DFT (r2SCAN) run on EuIrSi3 in I4mm finished: Fermi-level density of states g(E_F) in the presence of SOC = 0.57 per eV per atom
r2SCAN+rVV10 run on B35 CoSn(10-10) on top of orthorhombic Ru2Si(001) finished: work of separation = 4.28 J/m², shortest nearest-neighbor distance across the interface = 2.46 Å, contact potential across the interface = -0.336 eV